Computed values

| Formula | Symmetry | Method | Result |
|---|---|---|---|
| Ge₂Si | #156 | GFN1-xTB (tight binding) | volume 24 Å³/atom |
| Cr(Se₂O₅)(SeO₄) | #9 | r2SCAN | energy of formation -0.9 eV/atom |